Simulation summary

- C<sub>30</sub>H<sub>28</sub>CuN<sub>8</sub>O<sub>6</sub>S<sub>2</sub> (space group P-1): r2SCAN+rVV10 in-plane hole effective mass m*<sub>h</sub>,∥ 6.6 mₑ, density of states effective mass of holes 6.4 mₑ, valence-band effective DOS at 300 K 4.1e+20 per cm³, splitting between the top valence band and the next same-spin band 0.18 eV, energy separation between the spin-up and spin-down valence-band maxima 0.12 eV